formula, space group, theory, result
NaPbF3, R3c, DFT-r2SCAN, formation enthalpy -2.70 eV per atom
silver tetraiodomercurate(II), P21, DFT-r2SCAN, formation enthalpy -0.32 eV per atom
silver bismuth ditelluride, R-3m, DFT-HSE06, magnetic moment per atom 0.00 Bohr magnetons per atom
NaNbO2, P63/mmc, DFT-PBE, density ρ 5.49 g cm⁻³; energy relative to competing phases -53 meV per atom; atomization energy per atom 5.80 eV per atom